DFT results

1. Al4Cu2NiPt (Pmmm, orthorhombic): MS2 unit cell volume 103.2 Å³, number of formula units Z 1
2. gallium monoxide (Immm, orthorhombic): HSE06 unit cell volume (8 atoms) 108.3 Å³
3. tantalum borate (I41/a, tetragonal): PBE0 volume of the unit cell (Z = 4) 193.4 Å³
4. Ba2O4Pd (Cmmm, orthorhombic): r2SCAN+D3(BJ)-ATM unit cell volume 270.2 Å³, number of atoms in the cell 14, volume per atom 19.30 Å³
5. Mg3Se4Zn (R-3m, rhombohedral): LDA unit-cell volume (hexagonal axes) 470.5 Å³, number of formula units Z 3, volume per atom 19.60 Å³
6. HfN3Zr2 (I4/mmm, tetragonal): PBEsol unit cell volume (12 atoms) 139.8 Å³
7. YCuP2 (I-4m2): HSE06 cell volume V (8 atoms) 141.5 Å³
8. cobalt phosphoselenide (P213, cubic): r2SCAN+rVV10 unit-cell volume (12 atoms) 172.4 Å³
9. AlIn2Li5Mg2 (R-3m, rhombohedral): PBEsol volume of the conventional unit cell (hexagonal axes) 534.0 Å³, number of formula units Z 3, volume per atom 17.80 Å³
10. MgTi5 (P-6m2, hexagonal): r2SCAN volume of the conventional unit cell 108.1 Å³, number of formula units Z 1
11. Nb2NiPt (C2/m): PET-OMat-S (machine-learned potential) cell volume (Z = 4) 249.4 Å³
12. KBH4 (P42/nmc): PBEsol conventional cell volume (12 atoms) 136.7 Å³, volume per atom 11.39 Å³
13. H6LuRbRu (F-43m, cubic): PET-OMAD-S (machine-learned potential) unit-cell volume (Z = 4) 389.3 Å³, volume per atom 10.81 Å³
14. TiWCu2 (P4mm): PET-MAD-S 1.6 (machine-learned potential) conventional cell volume (4 atoms) 55.51 Å³, volume per atom 13.88 Å³
15. ordered In0.5Al1.5O3 (Cm, monoclinic): PBEsol unit-cell volume (20 atoms) 200.3 Å³, volume per atom 10.02 Å³
16. Nb2Sc (P63/mmc, hexagonal): MACE-MPA-0 (machine-learned potential) unit cell volume (Z = 2) 116.3 Å³, volume per atom 19.39 Å³
17. CTaV (Pnma, orthorhombic): r2SCAN unit-cell volume 148.1 Å³, number of formula units Z 4
18. potassium hexafluorogermanate (P-3m1, trigonal): vdW-DF-cx conventional cell volume (9 atoms) 131.7 Å³
19. Eu(PF6)F (R3): r2SCAN+rVV10 cell volume (hexagonal axes, 27 atoms) 327.8 Å³
20. AgAlCd2Te4 (I-42m, tetragonal): HSE06+D3 cell volume (16 atoms) 500.8 Å³, volume per atom 31.30 Å³
21. Cu2GeSeS2 (Imm2): r2SCAN cell volume 232.1 Å³, number of formula units Z 2
22. L12 lanthanum tristannide: PBE unit cell volume 112.0 Å³, number of atoms in the cell 4
23. ABW-type AlO4RbSi: r2SCAN unit cell volume 429.2 Å³, number of atoms in the cell 28
24. MgMn2O7Sr3 (Pmm2, orthorhombic): r2SCAN+U conventional cell volume (13 atoms) 170.2 Å³